NaHg₂OsO₄ [I4̄m2], 189Os Mössbauer spectrum / r2SCAN+rVV10 / osmium isomer shift δIS (rel. to Ir-189 source) -2.53 mm/s
SrOs₂P₂ [I4/mmm], 189Os Mössbauer spectrum / r2SCAN / osmium isomer shift δIS (rel. to Ir-189 source) 0.70 mm/s
KOs2O6 [Fd-3m], 189Os Mössbauer spectrum / r2SCAN / osmium isomer shift δIS (rel. to Ir-189 source) -0.43 mm/s
K₂OsO₂Br₄ [I4/mmm], 189Os Mössbauer spectrum / r2SCAN+rVV10 / osmium isomer shift δIS (rel. to Ir-189 source) -0.47 mm/s